Computed values

formula, symmetry, theory, remark, BaSr2Mg–BaSr2In mixing energy (P4mm endmembers as reference) [meV atom⁻¹]
Ba4Sr8MgIn3, No. 107, DFT (LDA), doubtful: it includes the strain energy of another functional's geometry, -6.774